r²SCAN run on MgO6Ta2 (Pbcn) finished: Fröhlich polaron constant α of conduction electrons = 4.68, electron-polaron binding energy E_b = 396 meV, average LO phonon energy = 79 meV
r2SCAN+rVV10 and r2SCAN run on ordered Sr0.5Ca0.5P (P-62m) finished: Fröhlich polaron constant α of conduction electrons = 0.850, electron-polaron binding energy E_b = 30 meV, electron effective mass including polaronic renormalisation = 0.46 m0, hole Fröhlich coupling constant = 0.871, hole-polaron binding energy E_b = 31 meV, polaron-renormalised hole mass = 0.66 m0
r2SCAN+rVV10 and r2SCAN run on orthorhombic As2Si finished: Fröhlich polaron constant α of conduction electrons = 0.070, electron-polaron binding energy E_b = 2.6 meV, hole Fröhlich coupling constant = 0.070, hole-polaron binding energy E_b = 2.7 meV, polaron-renormalised hole mass = 0.44 m0, average LO phonon energy = 38 meV
r²SCAN run on BiK3O3 (I-43m) finished: Fröhlich polaron constant α of conduction electrons = 5.08, electron-polaron binding energy E_b = 203 meV, electron effective mass including polaronic renormalisation = 7.9 m0, average LO phonon energy = 37 meV